Computed values

## CuTiF6 (I4/m)
PBEsol+DMFT results
largest lasting moment of a d shell in the paramagnet: 0.961 μB
largest instantaneous moment of a d shell: 0.987 μB